| Formula | Space group | Functional | Reflectance (450 nm) [%] | Reflectance (550 nm) [%] | Reflectance (633 nm) [%] | Reflectance (650 nm) [%] |
|---|---|---|---|---|---|---|
| Ag2Mg2F7 | Fd-3m | r2SCAN | 5 | 5 | 3 | 2 |
| C₃HfZr₂ | P3̄m1, No. 164 | r2SCAN | 39 | 43 | 46 | 46 |
| Cu₄GeZn | Cmcm, No. 63 | r2SCAN | 65 | 73 | 75 | 76 |
| Ba2Pd | I41/amd | r2SCAN | 26 | 45 | 48 | 50 |